InAs/In0.3125Ga0.6875Sb on AlSb(001) | HSE06 + SOC | CBM of In0.3125Ga0.6875Sb relative to InAs 0.753 eV | VBM of InAs relative to In0.3125Ga0.6875Sb -0.605 eV | calculated band gap E_g of InAs 0.175 eV | calculated band gap E_g of In0.3125Ga0.6875Sb 0.323 eV